Calculated properties

compound & symmetry & theory & electron band mass [m0] \\
\hline
ordered Sr0.25Ca0.75S & P4/mmm & DFT (r2SCAN) & 0.43 \\